Computed values

[r2SCAN] ilmenite-type NaNbO3 (space group #148): net magnetic moment μ = 0.00 Bohr magnetons per atom
[r2SCAN] Be2Re2N3 (space group #164): net magnetic moment μ = 0.00 Bohr magnetons per atom
[r2SCAN] B3P (space group #166): net magnetic moment μ = 0.00 Bohr magnetons per atom
[PBE] PdI4Cl2 (space group #109): net magnetic moment μ = 0.00 Bohr magnetons per atom
[r2SCAN] Ba3Rh4 (space group Immm): net magnetic moment μ = 0.00 Bohr magnetons per atom
[r2SCAN+rVV10] NaScTeSe (space group P3m1): net magnetic moment μ = 0.00 Bohr magnetons per atom
[r2SCAN] SmHfN2Cl (space group P3m1) (remark: 4f moments left out): net magnetic moment μ = 0.00 Bohr magnetons per atom
[r2SCANh] ordered Mg0.5Zn0.5S (space group #122): net magnetic moment μ = 0.00 Bohr magnetons per atom
[r2SCAN] NaFeF3 (space group #63): net magnetic moment μ = 0.00 Bohr magnetons per atom
[r2SCAN] FePd2Pt (space group #69), ferromagnetic configuration: net magnetic moment μ = 1.06 Bohr magnetons per atom
[r2SCAN] SrZrF6 (space group #31): net magnetic moment μ = 0.00 Bohr magnetons per atom
[r2SCAN] GeIBr (space group #62): net magnetic moment μ = 0.00 Bohr magnetons per atom
[r2SCAN+D4] I-Cu2WS4 (space group I-42m): net magnetic moment μ = 0.00 Bohr magnetons per atom
[r2SCAN] Np2In5Bi (space group #55): net magnetic moment μ = 0.00 Bohr magnetons per atom
[r2SCAN] Ba7O2(O2)5 (space group Cmcm): net magnetic moment μ = 0.00 Bohr magnetons per atom
[r2SCAN] BaNi2PtO6 (space group P312): net magnetic moment μ = 0.00 Bohr magnetons per atom